Simulation summary

Formula	Space group	System	Functional	Remark	Result
Ir<sub>2</sub>AuSi<sub>4</sub>	R-3m	-	r2SCAN meta-GGA	-	resistivity times mean free path along worst axis 25.1 ×10⁻¹⁶ Ω m²
PbV<sub>2</sub>O<sub>6</sub>	C2/m	holes	r²SCAN + SOC	-	Seebeck coefficient at 900 K (doping 1e+18 per cm³) 793 μV/K; Seebeck coefficient at 900 K (doping 1e+19 per cm³) 595 μV/K; Seebeck coefficient at 900 K (doping 1e+20 per cm³) 396 μV/K; Seebeck coefficient at 900 K (doping 1e+21 per cm³) 198 μV/K
CeAu2Cd	Fm-3m	-	r2SCAN meta-GGA	-	volume 22.5 Å³ per atom
Si/Si<sub>0.8125</sub>Ge<sub>0.09375</sub>Sn<sub>0.09375</sub> interface, (001) orientation, at the in-plane lattice constant of Si	-	-	HSE06 + SOC	-	electron barrier from the first layer into the second -0.001 eV; hole barrier from the first layer into the second -0.507 eV; calculated first layer's gap 1.123 eV; calculated second layer's gap 0.614 eV
PdGeF<sub>6</sub>	P-31c	-	r2SCAN meta-GGA	-	electrons per atom (filled shells, F 2p) 5.6; band centre from the valence band top (filled shells, F 2p) -3.37 eV
ordered Mg<sub>0.25</sub>Hg<sub>0.25</sub>Zn<sub>0.5</sub>Te	I-4	-	DFT (PBEsol)	doubtful	mean electronic relative permittivity 9.269; mean lattice thermal conductivity at 300 K 2.605 W/(m K); lattice thermal conductivity across the c axis at 300 K 2.752 W/(m K); lattice thermal conductivity along the c axis at 300 K 2.312 W/(m K); mean lattice thermal conductivity at 300 K with a single isotope of each element 2.637 W/(m K); long-wavelength refractive index (mean over directions) 3.044
BaMg2Sn2	P4/nmm	electrons	r²SCAN + SOC	The undoped crystal's own electrons and holes change the coefficient by 10 μV/K or more up to 10²⁰ per cm³ at 300 K, up to 10²⁰ at 600 K and up to 10²¹ at 900 K, and the second set's often at heavier doping and lower temperature too. Those values, of which some even have their sign reversed, hang on the overlap, and on giving electrons and holes the same relaxation time. r2SCAN can close a real gap. HSE06 gives these bands no gap	Seebeck coefficient at 900 K (doping 1e+18 per cm³) -1 μV/K; Seebeck coefficient at 900 K (doping 1e+19 per cm³) -1 μV/K; Seebeck coefficient at 900 K (doping 1e+21 per cm³) 2 μV/K
MoTe<sub>2</sub> monolayer supported on Ni(111)	-	-	r²SCAN+rVV10	-	unrelaxed work of separation 1.33 J/m²; spacing 2.39 Å; work function of the contact 5.01 eV; change of vacuum level on adding the sheet -0.683 eV
ordered Sn<sub>0.2</sub>Ge<sub>0.8</sub>Se<sub>0.6</sub>Te<sub>0.4</sub>	Cm	neutral antisite Te on the Ge sublattice (site 4 of 4), 30-atom cell, from the pure elements	PET-MAD-S 1.6 (machine-learned potential)	doubtful: it relaxed to a cell whose proportions differ from the given one's by over 8%	defect formation energy 1.07 eV
Nb<sub>3</sub>Ir<sub>2</sub>Pd	P4/mmm	-	r2SCAN meta-GGA	-	shear modulus 99.0 GPa; Young's modulus 262 GPa; Poisson ratio 0.32; density 13.3 g/cm³; hydrostatic bulk modulus 244 GPa; universal anisotropy index 1.3
Ba<sub>2</sub>PdIn	R3m	-	r²SCAN+rVV10	-	field gradient Vzz (Pd) 9.12 ×10²¹ V/m²; field gradient's asymmetry (Pd) 0.00; quadrupole coupling size (Pd) 146 MHz; highest NQR line (Pd) 43.7 MHz; field gradient Vzz (In) 12.7 ×10²¹ V/m²; field gradient's asymmetry (In) 0.00
ordered ZnS<sub>0.8</sub>Te<sub>0.2</sub>	I-4	-	Stillinger-Weber (force field)	without LO-TO splitting	top optical phonon 453 cm⁻¹
PdCrSbO<sub>6</sub>	P4<sub>2</sub>nm	at 600 K	r²SCAN+U	-	lattice thermal conductivity 12 W/(m K); isotopically pure lattice thermal conductivity 12 W/(m K); lattice thermal conductivity in 100 nm grains 8.5 W/(m K); lattice thermal diffusivity 3.4 mm²/s; isochoric heat capacity 3.50 MJ/(m³ K); heat capacity weighted anharmonic linewidth percent of frequency 1.6
ordered Cd<sub>0.25</sub>Hg<sub>0.25</sub>Zn<sub>0.5</sub>S	P-42m	+3.6% shear strain between [110] and [001]	DFT (PBEsol)	without LO-TO splitting	top optical phonon 303 cm⁻¹
Mn5Pd6Cu	Immm	-	r2SCAN meta-GGA	-	net moment 0.00 μB per atom
CoSnCl<sub>5</sub>F	P1	-	r2SCAN meta-GGA	-	lowest optical phonon at the zone centre (negative if imaginary) 85.33 cm⁻¹
CsAsTeO<sub>6</sub>	P312	-	r²SCAN shifted to the HSE06 gap	-	refractive index at long wavelengths 1.73; electronic permittivity 3.00; refractive index at 589 nm 1.75; birefringence at long wavelengths 0.056; birefringence at 589 nm 0.061; Abbe number 45
Ti<sub>3</sub>VAl<sub>2</sub>	Cmmm	-	r²SCAN + SOC	-	spin magnetisation 0.10 T
Tl<sub>5</sub>AsS<sub>4</sub>	C2/m	-	HSE06 hybrid DFT	-	calculated least direct gap 0.61 eV; calculated band gap with spin-orbit coupling 0.52 eV; calculated least direct gap with spin-orbit coupling 0.52 eV
Ag<sub>2</sub>CdGeS<sub>4</sub>	I-42m	at 300 K	r2SCAN meta-GGA	-	lattice thermal conductivity (a) 0.72 W/(m K); lattice thermal conductivity (b) 0.72 W/(m K); lattice thermal conductivity (c) 0.48 W/(m K)
BaAl<sub>2</sub>Se<sub>4</sub>(011)	Cccm	2 Se termination above BaAl<sub>2</sub>	r²SCAN+rVV10	-	filled surface states above valence top 0.17 eV; tensile surface stress averaged over directions 0.6 N/m
Ag(XeF<sub>2</sub>)<sub>2</sub>(PF<sub>6</sub>)	I4/mcm	holes	HSE06 + SOC	-	Seebeck coefficient at 900 K (doping 1e+18 per cm³) 714 μV/K; Seebeck coefficient at 900 K (doping 1e+19 per cm³) 516 μV/K; Seebeck coefficient at 900 K (doping 1e+20 per cm³) 318 μV/K; Seebeck coefficient at 900 K (doping 1e+21 per cm³) 124 μV/K
CsPb	I4<sub>1</sub>/acd	-	r2SCAN meta-GGA	-	field gradient Vzz (Pb) 15.3 ×10²¹ V/m²; field gradient's asymmetry (Pb) 0.71
monoclinic AlNbO<sub>4</sub>	-	-	r2SCAN meta-GGA	-	share of the positive part of the expansion at 300 K that modes with a negative Grüneisen parameter cancel, by r2SCAN 13 %; mean linear thermal expansion at 300 K in the full quasi-harmonic approximation by r2SCAN 3.5 10⁻⁶/K